r2SCAN gives monoclinic KHTeOF4 [P21, #4] a Te 5p electron count per atom (filled states) of 1.6, a centroid of the occupied Te 5p PDOS (E_VBM = 0) of -4.18 eV, an O 2p electron count per atom (filled states) of 5.0, a centroid of the occupied O 2p PDOS (E_VBM = 0) of -2.54 eV, a F 2p electron count per atom (filled states) of 5.6 and a centroid of the occupied F 2p PDOS (E_VBM = 0) of -2.78 eV.
r2SCAN gives ScPd15Zn4 [P4/mmm] a Sc 3d electron count per atom (filled states) of 1.7, a scandium 3d band centre (filled states only, Fermi level at zero) of -2.62 eV, a Pd 4d electron count per atom (filled states) of 9.4, a palladium 4d band centre (filled states only, Fermi level at zero) of -2.65 eV, a Zn 3d electron count per atom (filled states) of 10 and a zinc 3d band centre (filled states only, Fermi level at zero) of -7.01 eV.
r2SCAN+rVV10 predicts that triclinic C9H11Cl3N2O3 [P-1, #2] has a C 2p electron count per atom (filled states) of 2.5, a centroid of the occupied C 2p PDOS (E_VBM = 0) of -5.32 eV, a H 1s electron count per atom (filled states) of 0.6, a centroid of the occupied H 1s PDOS (E_VBM = 0) of -5.19 eV, an O 2p electron count per atom (filled states) of 4.5 and a centroid of the occupied O 2p PDOS (E_VBM = 0) of -4.74 eV.
r2SCAN predicts that orthorhombic yttrium silver selenide (YAgSe2) [P212121, #19] has an Ag 4d electron count per atom (filled states) of 9.8, a centroid of the occupied Ag 4d PDOS (E_VBM = 0) of -3.56 eV, an Y 4d electron count per atom (filled states) of 1.8, a Se 4p electron count per atom (filled states) of 4.8 and a centroid of the occupied Se 4p PDOS (E_VBM = 0) of -2.66 eV.
r2SCAN gives Pd2AuIn [Fm-3m] a Pd 4d electron count per atom (filled states) of 9.4, a palladium 4d band centre (filled states only, Fermi level at zero) of -2.86 eV, an Au 5d electron count per atom (filled states) of 9.7, a gold 5d band centre (filled states only, Fermi level at zero) of -4.45 eV, an In 5s electron count per atom (filled states) of 1.2 and an indium 5s band centre (filled states only, Fermi level at zero) of -6.32 eV.
r2SCAN gives orthorhombic La3BC2F2 [Pnma, #62] a La 5d electron count per atom (filled states) of 1.6, a lanthanum 5d band centre (filled states only, Fermi level at zero) of -3.01 eV, a La 4f electron count per atom (filled states) of 0.2, a lanthanum 4f band centre (filled states only, Fermi level at zero) of -2.82 eV, a B 2p electron count per atom (filled states) of 2.2 and a boron 2p band centre (filled states only, Fermi level at zero) of -4.79 eV.
r2SCAN gives orthorhombic Sr-Au-Zn compound Sr2Au3Zn [Fmmm, #69] an Au 5d electron count per atom (filled states) of 9.8, a gold 5d band centre (filled states only, Fermi level at zero) of -4.63 eV, a Zn 3d electron count per atom (filled states) of 10 and a zinc 3d band centre (filled states only, Fermi level at zero) of -7.67 eV.
r2SCAN+U gives monoclinic Ba2CoO6H6 [P21/c, #14] a Ba 5p electron count per atom (filled states) of 5.9, a centroid of the occupied Ba 5p PDOS (E_VBM = 0) of -10.99 eV, a Co 3d electron count per atom (filled states) of 7.2, a centroid of the occupied Co 3d PDOS (E_VBM = 0) of -2.18 eV, an O 2p electron count per atom (filled states) of 5.2 and a centroid of the occupied O 2p PDOS (E_VBM = 0) of -3.02 eV.